Task: estimate the v2-sregTM result for Nb2Co3Al3 (P4mm) (+1.5% uniaxial strain along [110]).
Answer: average DOS within approximately ±0.2 eV of the Fermi level 0.705 states/eV per atom

Q: What does BLYP give for VCu (Pm-3m)?
A: The average DOS within approximately ±0.2 eV of the Fermi level is 1.162 states/eV per atom and the ⟨v_F⟩ is 2.160 10⁵ m/s.

Experiment gives CrPt3 (Pm-3m) an ordered moment of 2.22 μB (for Cr, 300 K, ordered alloy).
Q: What does mBEEF give for CrPt3 (I4/mmm)?
A: The average DOS within approximately ±0.2 eV of the Fermi level is 1.213 states/eV per atom, the spin polarization near the Fermi level is 39.92 % and the max. atomic spin moment m_s is 3.063 μ_B.

Q: What does r2SCAN meta-GGA give for FeNi3S4 (P-43m)?
A: The average DOS within approximately ±0.2 eV of the Fermi level is 0.500 states/eV per atom, the spin polarization near the Fermi level is 52.77 % and the max. atomic spin moment m_s is 1.932 μ_B.

Q: What does HSE06 hybrid DFT give for La2Ru2GeSi (P4mm) (at 8 GPa)?
A: The average DOS within approximately ±0.2 eV of the Fermi level is 0.635 states/eV per atom.

Task: estimate the v2-sregTM result for Hf3S2Se2Te2 (P3m1).
Answer: average DOS within approximately ±0.2 eV of the Fermi level 0.200 states/eV per atom

Q: What does r2SCAN meta-GGA give for the (11-20) surface of VCo2Si3 (R3m) (3.7 Å film)?
A: The average DOS within approximately ±0.2 eV of the Fermi level is 0.688 states/eV per atom.

Q: What does HISS give for Ta5Al (Cmmm)?
A: The average DOS within approximately ±0.2 eV of the Fermi level is 0.789 states/eV per atom.

Q: What does HSE12s give for CaRhAl4Si2 (P4/mmm)?
A: The average DOS within approximately ±0.2 eV of the Fermi level is 0.149 states/eV per atom.

Q: What does r2SCAN meta-GGA give for LuYIn6 (P4/mmm) (remark: doubtful)?
A: The average DOS within approximately ±0.2 eV of the Fermi level is 0.384 states/eV per atom.

Q: What does DFT-LDA give for Ba3SrMg4 (P4/mmm) (-1.5% [001] uniaxial strain)?
A: The average DOS within approximately ±0.2 eV of the Fermi level is 0.747 states/eV per atom and the uniaxial stress σ (positive in tension) is -0.258 GPa.

Q: What does DFT-LDA give for C54 TiSi2 (Fddd) (-1.2% uniaxial strain along [001])?
A: The average DOS within approximately ±0.2 eV of the Fermi level is 0.369 states/eV per atom.

Task: estimate the MS-B86bl result for Pd5Zn (P-62m).
Answer: average DOS within approximately ±0.2 eV of the Fermi level 1.438 states/eV per atom

Q: What does PBEsol+SOC give for ZrWB4 (Immm)?
A: The average DOS within approximately ±0.2 eV of the Fermi level is 0.275 states/eV per atom.

Task: estimate the MS-B86bl result for the (110) surface of MoFe2Pt3 (P4/mmm) (7.6 Å film).
Answer: average DOS within approximately ±0.2 eV of the Fermi level 0.866 states/eV per atom, spin polarization near the Fermi level -25.51 % and max. atomic spin moment m_s 3.211 μ_B

Q: What does r²SCAN+rVV10 give for Ni3Sb (P6_3/mmc)?
A: The average DOS within approximately ±0.2 eV of the Fermi level is 0.709 states/eV per atom.